{"formula": "K4Nb12O19", "sg": "I4/mmm", "xc": "r2SCAN meta-GGA", "shear modulus G [GPa]": 78, "E-modulus [GPa]": 199}